With r²SCAN+rVV10, we obtain for hafnon (HfSiO$_{4}$) a cell volume V (24 atoms) of 257.0 Å³.
With DFT (PBEsol), we obtain for Pd$_{2}$AgGa (P4/mmm, no. 123) a cell volume V of 59.38 Å³ and a number of atoms in the cell of 4.
With r²SCAN+rVV10, we obtain for K$_{3}$Y$_{3}$AgMg$_{3}$CdAlSe$_{5}$S$_{7}$ (P1, no. 1) a cell volume V of 610.8 Å³ and a number of atoms in the cell of 24.
With DFT (PBE), we obtain for ZrTi$_{2}$N$_{3}$ (Immm, no. 71) a cell volume V (12 atoms) of 126.1 Å³.